First-principles data

The neutral point defect Sn_Te (site 5 of 6) in SnGe5Te6 [Cm, #8] (supercell size: 36 atoms, reference: pure elements) was studied in r²SCAN, where its formation enthalpy equals 1.40 eV. Fe5Ti2WO12 [P1, #1] was studied in r2SCAN+U (remark: the magnetic order is undecided), where its maximum on-site magnetic moment equals 3.43 μ_B, its magnetic polarization J equals 0.00 T and its magnetic energy difference ΔE = E_other − EFM (lowest-energy other order) equals -16 meV per magnetic atom. Within r²SCAN, Ca3Pd2In3Ge [P-62m, #189] is found to have a color coordinate L* of 80, a CIELAB a* (+ red, − green) of -4, a b* value of -1 and a metric chroma C*ab of 4. Sr3YRhO6 [R-3c] was studied in r²SCAN, where its electric field gradient Vzz at Sr equals 4.39 ×10²¹ V/m², its asymmetry parameter η of the Sr EFG tensor equals 0.50, its abs(CQ) for Sr equals 32.4 MHz, its Sr NQR frequency ν_NQR (highest line) equals 5.28 MHz, its electric field gradient Vzz at Y equals -16.1 ×10²¹ V/m² and its asymmetry parameter η of the Y EFG tensor equals 0.00. Within r²SCAN, Ag2CuPO4 [P1, #1] is found to have a maximum squared thickness-shear coupling factor of 10.8 %, a highest e31,f under substrate clamping of 0.87 C/m² and a largest piezoelectric energy harvesting (PEH) figure of merit of 7.9 GPa. TaRhZn [P63/mmc] was studied in r²SCAN, where its spectral extent of optical hyperbolicity equals 0.00 eV and its absorptive part ε2 of the interband dielectric function averaged from 800 to 2500 nm equals 31. Within r²SCAN, a (131)-oriented surface of Ti5Ge [Cmmm, #65] is found to have a surface energy γ of 1.87 J m⁻². Cu2MgSiTeSe3 [Cm, #8] was studied in r²SCAN, where its effective mass of electrons at an angle of 13° to the crystallographic c axis equals 0.17 m0, its electron effective mass along the b axis equals 0.18 m0 and its effective mass of electrons at an angle of 13° to the normal of the (100) plane equals 0.20 m0.